Calculated properties

1. SnZr3Ge4 (space group P3m1): PET-MAD-S 1.6 (machine-learned potential) unit cell volume (16 atoms) 429.6 Å³, volume per atom 26.85 Å³
2. Ti6Ge2Pt (space group P-62m): HISS unit cell volume 144.6 Å³, number of atoms in the cell 9, volume per atom 16.07 Å³
3. Al₃InN₄ (space group Pmmm): PBE unit cell volume 78.49 Å³, number of formula units Z 1, volume per atom 9.812 Å³
4. BaNi₁₂Si₆ (space group R3̄m): r2SCAN unit cell volume (hexagonal axes) 754.1 Å³, number of formula units Z 3